DFT results

trigonal Sr2MgS3 (space group P-3m1) | DFT-r2SCAN (remark: without LO-TO splitting) | ω_max(Γ): 316 cm⁻¹
V3WCr2 (space group P4/mmm) | DFT-r2SCAN | D(E_F): 0.82 per eV per atom
trigonal Na2BaMg(PO4)2 (space group P-3) | DFT-r2SCAN | effective mass of holes in the a–b plane: 6.9 m₀ | hole effective mass along the c axis: 2.5 m₀
CoNi9Ga2 (space group P4/mmm) | DFT-r2SCAN | D(E_F): 0.61 per eV per atom
monoclinic Y3Ni2Sn4 (space group C2/m) | DFT-r2SCAN | Fermi-level DOS projected onto Y 4d orbitals (per eV per Y atom): 0.51 | Fermi-level DOS projected onto Ni 3d orbitals (per eV per Ni atom): 0.54 | Fermi-level DOS projected onto Sn 5s orbitals (per eV per Sn atom): 0.014 | Fermi-level DOS projected onto Sn 5p orbitals (per eV per Sn atom): 0.30
monoclinic SrCaN (space group C2/m) | r²SCAN+rVV10 | bulk interlayer spacing: 6.71 Å | distance of closest approach between atoms of different layers: 4.55 Å
monoclinic C12H10MnN2O6 (space group C2/c) | r²SCAN+rVV10 | Curie-Weiss temperature θ_CW: -4.5 K
triclinic MgGa2Se3Te (space group P1), uniaxial strain ε = +0.75% along [010] | DFT-PBEsol | calculated band gap E_g: 1.63 eV
rhombohedral Sc2PAlO6 (space group R3) | DFT-PBEsol | heat of formation: -2.87 eV per atom
monoclinic CuBeGaSe3 (space group Cc) | r²SCAN+rVV10 | volumetric mass density: 5.27 g/cm³ | energy relative to competing phases: 25 meV atom⁻¹ | atomisation energy per atom: 3.86 eV per atom
CsIn3Br8 (space group P-3m1) | r²SCAN+rVV10 | electron band mass: 0.43 m₀
tetragonal Sr2CaGa (space group P4/mmm) | DFT-r2SCAN | plasma frequency ω_p: 3.29 eV | square root of the mean-square Fermi velocity: 4.48 ×10⁵ m/s | resistivity–mean free path product (ρλ): 23.0 ×10⁻¹⁶ Ω m² | smallest principal plasma frequency: 3.17 eV | maximum plasma frequency: 3.53 eV | ρλ product along the best axis: 20.1 ×10⁻¹⁶ Ω m²